We ran DD-RSH-CAM on a Ga-on-Ca antisite (Ga_{Ca}) in calcium gallate (CaGa2O4) (Pna2_1) (site at 0.18 0.49 0.05, multiplicity 4, Wyckoff letter a) (remark: further charges may be stable) and found that its transition level above valence band (+1/-1) is 5.68 eV and its transition level below conduction band (+1/-1) is 1.06 eV. When the H interstitial (H_{i}) in Sr2TaN3 (Cmc2_1) is calculated with HSE06, the transition level above valence band (+1/-1) is 2.25 eV and the transition level below conduction band (+1/-1) is 1.03 eV.